First-principles data

Cs2TlCoF6 (Fm-3m)
functional: r2SCAN+U
calculated density: 5.55 g/cm3
decomposition energy (negative if stable): 21 meV/atom

H26Si14C5O25 (P1)
functional: r2SCAN+rVV10
calculated density: 1.30 g/cm3
decomposition energy (negative if stable): 31 meV/atom
atomisation energy per atom: 5.10 eV atom⁻¹

Bi3O4I (P4/mmm)
functional: r2SCAN+D4
calculated density: 8.91 g/cm3
decomposition energy (negative if stable): 11 meV/atom

Fe2Os (P-3m1)
functional: DFT (r2SCAN)
calculated density: 13.21 g/cm3
decomposition energy (negative if stable): 86 meV/atom
atomisation energy per atom: 5.73 eV atom⁻¹
D(EF): 0.52 per eV per atom